rhombohedral Al4InCuS8 (No. 160); r2SCAN; mean Bader charge (Cu): 0.56 e; mean Bader charge (In): 1.46 e; mean Bader charge (Al): 2.35 e; mean Bader charge (S): -1.43 e